Calculated properties

[DFT (r2SCAN)] Sr2ZnAl4Si3 (space group P-4m2): occupation n_3d per Zn atom = 9.9, occupied Zn 3d band center relative to the Fermi level = -7.88 eV, occupation n_3p per Al atom = 2.3, occupied Al 3p band center relative to the Fermi level = -4.14 eV, occupation n_3p per Si atom = 3.2, occupied Si 3p band center relative to the Fermi level = -3.84 eV
[DFT (r2SCAN)] Au2ZnAl2 (space group Pmmn): crystal density = 9.91 g cm⁻³, ΔE vs. competing phases = 20 meV atom⁻¹, E_coh = 3.46 eV/atom, density of states at the Fermi level = 0.25 per eV per atom